According to r2SCAN with HSE06 band edges, Ti vacancy in tetragonal SrTiO3 in I4/mcm (remark: further charges may be stable; By its imaginary polar vibration the perfect crystal would distort at 0 K, and these numbers are for the undistorted form) has a zero-phonon transition energy for electron capture by the q = +1 defect of 2.25 eV, a Franck–Condon relaxation energy on electron trapping by the +1 charge state of 1.11 eV, a mean phonon energy of the q → q − 1 electron-capture transition with q = +1 of 94 meV, a S (Huang–Rhys, lower bound) for e⁻ capture at q = +1 of 11.8, a classical NMP barrier (e⁻ capture, initial charge state +1) of 0.29 eV and a luminescence band maximum for radiative capture of an electron by the defect with charge +1 of 1.14 eV.
At the r2SCAN with HSE06 band edges level, Co on Mg's site in MgTa2O6 in Pbcn (remark: further charges may be stable) shows a zero-phonon transition energy for electron capture by the q = +2 defect of 4.54 eV, a Franck–Condon relaxation energy on electron trapping by the +2 charge state of 0.59 eV, a mean phonon energy of the q → q − 1 electron-capture transition with q = +2 of 88 meV, a S (Huang–Rhys, lower bound) for e⁻ capture at q = +2 of 6.7 and a luminescence band maximum for radiative capture of an electron by the defect with charge +2 of 3.95 eV.
According to r2SCAN with HSE06 band edges, Ca vacancy in CaMg3(CO3)4 in R32 (remark: further charges may be stable) has a zero-phonon transition energy for electron capture by the q = -1 defect of 4.54 eV, a Franck–Condon relaxation energy on electron trapping by the -1 charge state of 1.27 eV, a mean phonon energy of the q → q − 1 electron-capture transition with q = -1 of 104 meV, a S (Huang–Rhys, lower bound) for e⁻ capture at q = -1 of 12.3, a classical NMP barrier (e⁻ capture, initial charge state -1) of 2.10 eV and a luminescence band maximum for radiative capture of an electron by the defect with charge -1 of 3.27 eV.
At the r2SCAN with HSE06 band edges level, a V_Nb center in NbSr2N3 in C2/c shows a zero-phonon transition energy for electron capture by the q = +1 defect of 1.70 eV, a Franck–Condon relaxation energy on electron trapping by the +1 charge state of 1.05 eV, a luminescence band maximum for radiative capture of an electron by the defect with charge +1 of 0.65 eV and a full width at half maximum of the emission band at room temperature for electron capture at charge +1 of 0.59 eV.
According to r2SCAN with HSE06 band edges, a V_Ga center in Ga3Sr3SbSi2O14 in P321 has a zero-phonon transition energy for electron capture by the q = +1 defect of 2.90 eV, a Franck–Condon relaxation energy on electron trapping by the +1 charge state of 1.21 eV, a mean phonon energy of the q → q − 1 electron-capture transition with q = +1 of 67 meV, a classical NMP barrier (e⁻ capture, initial charge state +1) of 0.59 eV, a luminescence band maximum for radiative capture of an electron by the defect with charge +1 of 1.69 eV and a full width at half maximum of the emission band at room temperature for electron capture at charge +1 of 0.72 eV.
According to r2SCAN with HSE06 band edges, a H_i center in TiCu2Se3 in C2/m has a no-phonon line energy for hole trapping by the defect in charge state 0 of 0.68 eV, an E_rel (h⁺ capture at q = 0) of 0.07 eV, a PL peak position for radiative hole capture by the 0 charge state of 0.62 eV and a full width at half maximum of the emission band at room temperature for hole capture at charge 0 of 0.14 eV.
According to r2SCAN with HSE06 band edges, a Br_S center in orthorhombic FeS2 has a no-phonon line energy for hole trapping by the defect in charge state 0 of 1.32 eV, an E_rel (h⁺ capture at q = 0) of 0.19 eV, a ⟨ħω⟩ (h⁺ capture, initial q = 0) of 38 meV, a lower-bound Huang-Rhys factor for capture of a hole by the defect with charge 0 of 5.1, a classical activation energy for non-radiative capture of a hole by the defect with charge 0 of 1.64 eV and a PL peak position for radiative hole capture by the 0 charge state of 1.13 eV.
At the r2SCAN with HSE06 band edges level, a Li_Mg center in MgNa2Si5O12 clinopyroxene shows a zero-phonon transition energy for electron capture by the q = 0 defect of 4.80 eV, a Franck–Condon relaxation energy on electron trapping by the 0 charge state of 1.82 eV, a mean phonon energy of the q → q − 1 electron-capture transition with q = 0 of 73 meV, a S (Huang–Rhys, lower bound) for e⁻ capture at q = 0 of 25.1, a classical NMP barrier (e⁻ capture, initial charge state 0) of 1.21 eV and a luminescence band maximum for radiative capture of an electron by the defect with charge 0 of 2.98 eV.
According to r2SCAN with HSE06 band edges, a Nb_Mo center in Mo2SmRbO8 in Pbcn (remark: further charges may be stable) has a zero-phonon transition energy for electron capture by the q = 0 defect of 3.64 eV, a Franck–Condon relaxation energy on electron trapping by the 0 charge state of 1.26 eV, a mean phonon energy of the q → q − 1 electron-capture transition with q = 0 of 56 meV, a S (Huang–Rhys, lower bound) for e⁻ capture at q = 0 of 22.5, a classical NMP barrier (e⁻ capture, initial charge state 0) of 1.12 eV and a luminescence band maximum for radiative capture of an electron by the defect with charge 0 of 2.38 eV.
According to r2SCAN with HSE06 band edges, interstitial O in BaSn(PO4)2 in C2/m has a no-phonon line energy for hole trapping by the defect in charge state -1 of 3.15 eV and an E_rel (h⁺ capture at q = -1) of 2.64 eV.
At the r2SCAN with HSE06 band edges level, a F_O center in W2InAgO8 in P2/c (at (x, y, z) = (0.37, 0.4, 0.45), Wyckoff 4g) (remark: further charges may be stable) shows a no-phonon line energy for hole trapping by the defect in charge state 0 of 2.67 eV, an E_rel (h⁺ capture at q = 0) of 0.68 eV, a ⟨ħω⟩ (h⁺ capture, initial q = 0) of 77 meV, a lower-bound Huang-Rhys factor for capture of a hole by the defect with charge 0 of 8.9, a classical activation energy for non-radiative capture of a hole by the defect with charge 0 of 1.44 eV and a PL peak position for radiative hole capture by the 0 charge state of 1.99 eV.
According to r2SCAN with HSE06 band edges, Mg vacancy in Bi2Mg4O9 in P-3c1 (site 4d at 1/3 2/3 0.31) (remark: further charges may be stable) has a no-phonon line energy for hole trapping by the defect in charge state 0 of 1.49 eV, an E_rel (h⁺ capture at q = 0) of 0.72 eV, a classical activation energy for non-radiative capture of a hole by the defect with charge 0 of 0.21 eV and a PL peak position for radiative hole capture by the 0 charge state of 0.77 eV.